r2SCAN meta-GGA predicts that GaZnPd₂Mg in #11 has an ε1 at 633 nm of -8.9 and an absorptive part ε2 of the complex permittivity for 633 nm light of 12.
r2SCAN meta-GGA gives Sr2Zn7In in P-4m2 an ε1 at 633 nm of -11 and an absorptive part ε2 of the complex permittivity for 633 nm light of 17.